Simulation summary

- LaPtAlO$_{6}$ (space group P312): DFT-r2SCAN unit cell volume 116.6 Å³, number of atoms in the cell 9
- Hf2Ta (space group P-3m1): PET-OMat-S (machine-learned potential) unit cell volume 125.9 Å³, number of formula units Z 2